Calculated properties

r2SCAN predicts that ZrPtSi (Pnma) has a total spin moment of 0.00 μB/formula unit. r2SCAN+rVV10 gives EuSnI4 (P2/m) a total spin moment of 7.00 μB/formula unit. r2SCAN predicts that PdZn3 (Pm-3m) has a total spin moment of 0.00 μB/formula unit. r2SCANh gives Ag3Sn2Ge3P6 (I-43m) a total spin moment of 0.00 μB/formula unit. HISS gives Tl4Cr2F2I5Cl (C2/m) (remark: another spin order may be lower) a total spin moment of 8.00 μB/formula unit. r2SCAN+U predicts that NiIr2O5 (C2/m) (remark: the magnetic order is undecided) has a total spin moment of 0.36 μB/formula unit. r2SCAN+rVV10 predicts that UCI (C2/m) has a total spin moment of 0.00 μB/formula unit. r2SCAN predicts that Mg10N (P-3m1) has a total spin moment of 0.00 μB/formula unit.